hexagonal B$_4$HfIr$_3$ (P6$_3$/m, hexagonal); DFT (PBEsol); cell volume 172.0 Å³; number of atoms in the cell 16
rhombohedral InO$_2$Rb (R$\bar{3}$m, rhombohedral); r2SCAN meta-GGA; cell volume (hexagonal axes, Z = 3) 186.1 Å³; volume per atom 15.51 Å³
monoclinic ordered In$_{0.6}$Al$_{0.4}$Sb (C2/m, monoclinic); DFT (PBEsol); cell volume (20 atoms) 514.3 Å³
monoclinic AgCu$_2$Se$_3$TaTe (Cm, monoclinic); r2SCAN meta-GGA; cell volume 413.3 Å³; number of formula units Z 2
orthorhombic AsBaNSn$_2$ (Pna2$_1$, orthorhombic); r2SCAN meta-GGA; cell volume 558.8 Å³; number of formula units Z 4
cubic Al$_7$Ni (Fm$\bar{3}$m, cubic); DFT (PBEsol); cell volume (Z = 4) 478.0 Å³; volume per atom 14.94 Å³
Li5Co3O8 (C2/m); r2SCAN+U; cell volume (32 atoms) 252.8 Å³
rhombohedral Ge$_2$Ni$_2$TiZr (R3m, rhombohedral); DFT (PBEsol); cell volume (hexagonal axes) 279.5 Å³; number of formula units Z 3
monoclinic Cd$_4$MgS$_3$Te$_2$ (Cm, monoclinic); r2SCAN meta-GGA; cell volume 569.9 Å³; number of formula units Z 2; volume per atom 28.50 Å³
tetragonal HfO$_4$Sn (P$\bar{4}$m2, tetragonal); MACE-MPA-0+D3(BJ) (machine-learned potential); cell volume (6 atoms) 67.65 Å³
tetragonal CaCo$_4$O$_5$ (I$\bar{4}$, tetragonal); r2SCAN+U; cell volume 255.8 Å³; number of formula units Z 2
cubic NiO$_{12}$Rh$_3$Sr$_4$ (Im$\bar{3}$m, cubic); r2SCAN+U; cell volume (Z = 2) 486.8 Å³; volume per atom 12.17 Å³